First-principles data

Q: What does r2SCAN with HSE06 band edges give for N<sub>i</sub> in Sc<sub>2</sub>(CN<sub>2</sub>)<sub>3</sub> [R-3c, No. 167]?
A: The emission linewidth at room temperature for hole capture by the -3 charge state is 0.52 eV.

Task: estimate the r2SCAN with HSE06 band edges result for Vac<sub>Be</sub> in zincblende BeS.
Answer: emission FWHM at room temperature for electron capture in charge state -1 0.41 eV

Task: estimate the r2SCAN with HSE06 band edges result for Mg<sub>Ga</sub> in SrGa<sub>2</sub>O<sub>4</sub> [P2<sub>1</sub>/c, No. 14] (Wyckoff 4e, x = 0.4, y = 0.63, z = 0.59).
Answer: emission FWHM at room temperature for electron capture in charge state 0 0.75 eV